First-principles data

Q: What does r2SCAN shifted to the HSE06 gap give for As2GeO4 (P2_1/c)?
A: The static index of refraction (electronic only) is 1.99, the optical dielectric constant is 3.97, the refractive index at 589 nm is 2.05, the long-wavelength birefringence is 0.064, the birefringence at 589 nm is 0.073 and the ν_d is 24.

Task: estimate the r2SCAN+U shifted to the HSE06 gap result for Mn5O14Si4 (P-1).
Answer: static index of refraction (electronic only) 1.78, optical dielectric constant 3.19, refractive index at 589 nm 1.90, long-wavelength birefringence 0.153, birefringence at 589 nm 0.271 and direct absorption onset at α = 1 μm⁻¹ 2.25 eV

Task: estimate the r2SCAN shifted to the HSE06 gap with spin–orbit coupling result for K2NaBiBr6 (P21/c).
Answer: static index of refraction (electronic only) 1.97, optical dielectric constant 3.88, refractive index at 589 nm 2.09, long-wavelength birefringence 0.010, birefringence at 589 nm 0.010 and ν_d 9.4

Task: estimate the r2SCAN+rVV10 shifted to the HSE06 gap result for PtO2N2 (R-3m).
Answer: static index of refraction (electronic only) 2.14, optical dielectric constant 4.56, refractive index at 589 nm 2.22, long-wavelength birefringence 0.329, birefringence at 589 nm 0.397 and ν_d 17

Q: What does r2SCAN+rVV10 shifted to the HSE06 gap give for Rb2KLiBr4 (Imma)?
A: The static index of refraction (electronic only) is 1.65, the optical dielectric constant is 2.72, the refractive index at 589 nm is 1.68, the long-wavelength birefringence is 0.002, the birefringence at 589 nm is 0.002 and the ν_d is 37.

Q: What does r2SCAN+rVV10 shifted to the HSE06 gap give for Y2In3PuTe6 (C2/m)?
A: The static index of refraction (electronic only) is 3.55, the optical dielectric constant is 12.6, the refractive index at 589 nm is 3.76, the long-wavelength birefringence is 0.102, the birefringence at 589 nm is 0.275 and the direct absorption onset at α = 1 μm⁻¹ is 0.72 eV.

Q: What does r2SCAN shifted to the HSE06 gap give for GaLi2NaSb2 (Pmc2_1)?
A: The static index of refraction (electronic only) is 3.70, the optical dielectric constant is 13.7, the refractive index at 589 nm is 4.35, the long-wavelength birefringence is 0.334, the birefringence at 589 nm is 0.088 and the direct absorption onset at α = 1 μm⁻¹ is 0.55 eV.

Task: estimate the r2SCAN+rVV10 shifted to the HSE06 gap result for Cs2FRbSe (P4/mmm).
Answer: static index of refraction (electronic only) 1.90, optical dielectric constant 3.60, refractive index at 589 nm 2.00, long-wavelength birefringence 0.014, birefringence at 589 nm 0.029 and ν_d 11

Task: estimate the r2SCAN shifted to the HSE06 gap with spin–orbit coupling result for K2NpO5Rb (Immm).
Answer: static index of refraction (electronic only) 1.83, optical dielectric constant 3.35, refractive index at 589 nm 1.89, long-wavelength birefringence 0.028, birefringence at 589 nm 0.018 and ν_d 17

Task: estimate the r2SCAN shifted to the HSE06 gap result for RbCa2NpO6 (R3).
Answer: static index of refraction (electronic only) 1.93, optical dielectric constant 3.71, refractive index at 589 nm 1.99, long-wavelength birefringence 0.022, birefringence at 589 nm 0.025 and ν_d 20

Task: estimate the r2SCAN+rVV10 shifted to the HSE06 gap result for B2BeH6 (Ibam).
Answer: static index of refraction (electronic only) 1.69, optical dielectric constant 2.84, refractive index at 589 nm 1.71, long-wavelength birefringence 0.140, birefringence at 589 nm 0.152 and ν_d 42

Q: What does r2SCAN shifted to the HSE06 gap give for Cs2F5NaOZr (I4mm)?
A: The static index of refraction (electronic only) is 1.57, the optical dielectric constant is 2.47, the refractive index at 589 nm is 1.59, the long-wavelength birefringence is 0.080, the birefringence at 589 nm is 0.086 and the ν_d is 67.